Crystal, Symmetry, Functional, Result
MnBC5O5Cl2, Fdd2, r²SCAN+U+rVV10, hole eff. mass (c direction) 34 m_0
RbPtPaTe3, Cmcm, r²SCAN+rVV10, effective mass of holes in the a direction 0.49 m_0; hole eff. mass (c direction) 2.7 m_0
lanthanum platinum oxide (LaPtO3), C2/m, r²SCAN, hole effective mass at 4 degrees from the crystallographic c direction 1.4 m_0; mh* along b 1.9 m_0; mh* (4° from a*) 2.7 m_0
barium silver nickel fluoride (Ba2AgNi3F12), C2/m, r²SCAN+U, mh* (12° from a*) 3.4 m_0; hole effective mass at 12 degrees from the crystallographic c direction 12 m_0; mh* along b 13 m_0